[HSE] Pb2ScInBr8 in P2/m: theoretical band gap = 2.24 eV
[r²SCAN] Cd3HgS4 in R3m, (11-20) in-plane biaxial strain of +2%: volume = 26.1 Å³ per atom
[r2SCAN with HSE06 band edges] Ba2GeO4 in P21/c, Ge vacancy (V_Ge), Δμ at the growth limit of lowest defect ΔHf (remark: further charges may be stable): formation energy with Fermi level at valence band top (charge -3) = 11.53 eV, formation energy with Fermi level at valence band top (charge -4) = 14.89 eV
[r2SCAN+rVV10 with HSE06 band edges] 1L-arsenene contacted by VS2 (remark: this method failed a lab check: a barrier's change between two contacts, against spectra): electron barrier = 1.57 eV, hole barrier = 0.535 eV
[HSE] Zn3In2F8 in R-3m: theoretical least direct gap = 3.95 eV
[r²SCAN] Fe3Ni4Zn in Pmmm: reflectance (450 nm) = 59 %, reflectance (550 nm) = 60 %, reflectance (633 nm) = 61 %, reflectance (650 nm) = 61 %
[HSE06+D3] C18H22As2O4 in P-1: density = 1.595 g/cm³, mean distance to the nearest neighbour = 1.136 Å, lattice constant a = 6.776 Å, lattice constant b = 7.718 Å, lattice constant c = 9.961 Å, mean distance from the As site to its 2 nearest neighbours = 1.836 Å
[r²SCAN] Fe2PtCu in I4/mmm: site moments (Fe) = 3.13 μB, site moments (Pt) = 0.40 μB, site moments (Cu) = 0.12 μB
[r2SCAN+rVV10] Na2SrCl4 in Cmcm: electron mass (along a) = 0.48 m_e, electron mass (along b) = 0.96 m_e, electron mass (along c) = 1.1 m_e
[HSE] TiSnS4 in P2/m: theoretical layer band gap = 0.88 eV
[r²SCAN] Cu2AuInS4 in I-42m: vibrational free energy (50 K) = 33 meV/atom, vibrational free energy (100 K) = 27 meV/atom, vibrational free energy (200 K) = 6 meV/atom, vibrational free energy (298 K) = -26 meV/atom, vibrational free energy (600 K) = -166 meV/atom, vibrational free energy (1000 K) = -410 meV/atom
[r²SCAN] Rb2SrCeO4 in P2/m: field gradient Vzz (Sr) = 10.1 ×10²¹ V/m², field gradient's asymmetry (Sr) = 0.60, quadrupole coupling size (Sr) = 74.8 MHz, highest NQR line (Sr) = 12.1 MHz, field gradient Vzz (Ce) = 22.3 ×10²¹ V/m², field gradient's asymmetry (Ce) = 0.29
[rVV10] MnIrO4 in P2/m: net magnetic moment = 0.36 μB per atom
[r²SCAN] Y6MgAl5 in Cmmm: states at the Fermi level per eV per atom of its element (Y 4d) = 0.53, states at the Fermi level per eV per atom of its element (Al 3p) = 0.14
[HSE06 + spin-orbit coupling] GaAsSb (Sb content 18.75%)/InGaAs (In content 12.5%) heterostructure on GaAs0.8125Sb0.1875(001): electron barrier from the first layer into the second = -0.130 eV, hole barrier from the first layer into the second = 0.177 eV, theoretical first layer's gap = 0.935 eV, theoretical second layer's gap = 0.982 eV
[r2SCAN + spin-orbit coupling] LaY2N3 in C2/m, electrons (remark: The undoped crystal's own electrons and holes change the coefficient by 10 μV/K or more up to 10¹⁸ per cm³ at 600 K and up to 10¹⁹ at 900 K, and the second set's often at heavier doping and lower temperature too. Those values hang on the gap, and on giving electrons and holes the same relaxation time. r2SCAN usually makes a gap too narrow. HSE06 gives these bands a gap of 1.04 eV): Seebeck coefficient at 300 K (doping 1e+18 per cm³) = -439 μV/K, Seebeck coefficient at 300 K (doping 1e+19 per cm³) = -248 μV/K, Seebeck coefficient at 300 K (doping 1e+20 per cm³) = -92 μV/K, Seebeck coefficient at 300 K (doping 1e+21 per cm³) = -23 μV/K